| formula | space group | system | functional | result |
|---|---|---|---|---|
| GaAsP (P fraction 0.625)–GaP heterointerface, (001) orientation, at the in-plane lattice constant of GaP$_{0.9375}$Sb$_{0.0625}$ | - | - | HSE06 + SOC | electron barrier from the first layer into the second -0.108 eV; hole barrier from the first layer into the second 0.239 eV; computed first layer's gap 1.978 eV; computed second layer's gap 2.110 eV |
| CoCuAl | I4mm | -3.6% uniaxial deformation along [110] | PBEsol | lowest optical phonon at the zone centre (negative if imaginary) 199.4 cm⁻¹ |
| AgCd$_2$InSe$_4$ | I$\bar{4}$2m | nitrogen substituting for selenium (N$_{Se}$) | DD-RSH-CAM | transition level above valence band (0/-1) 0.56 eV; transition level below conduction band (0/-1) 1.08 eV |
| IrGe$_4$ | P3$_1$21 | -4.5% biaxial strain in (0001), no Poisson relaxation | vdW-DF-cx | density of states within about 0.4 eV of the Fermi level 0.241 states/eV per atom |
| (CH$_3$NH$_3$)$_2$AgRuCl$_6$ | P$\bar{1}$ | - | r2SCAN+rVV10 | magnetic moment 0.00 μB/atom |
| CaPt$_5$Sb | R$\bar{3}$ | - | r2SCAN | states at the Fermi level 0.74 per eV per atom |
| Zr$_3$Ge$_2$(111) slab | P4/mbm | - | r2SCAN+rVV10 | work function 4.14 eV |
| chalcopyrite CdSnP$_2$ | - | - | r2SCAN + SOC | valence split off energy 0.078 eV; valence spin splitting 0.00 meV; conduction spin splitting 0.00 meV |
| Cr3GeC | Cmcm | - | r2SCAN + SOC | magnetic anisotropy constant 1.08 MJ/m³; magnetic anisotropy energy 0.13 meV per magnetic atom |
| SrIn$_2$P$_2$ | P6$_3$/mmc | phosphorus-site vacancy (V$_{P}$) | r2SCAN+rVV10 with HSE06 band edges | unpaired electrons (charge +1) 0.00; unpaired electrons (charge 0) 1; unpaired electrons (charge -1) 0.00; unpaired electrons (charge -2) 1 |
| NaLi$_2$AgI$_4$ | Aem2 | - | PBEsol | volume 34.8 Å³/atom |
| Ir$_3$PtGa$_4$ | P4/mmm | - | r2SCAN | interband ε2 (0.5 eV) 37; interband ε2 (0.75 eV) 39; interband ε2 (1 eV) 28; interband ε2 (1.25 eV) 17; interband ε2 (1.5 eV) 16; interband ε2 (2 eV) 13 |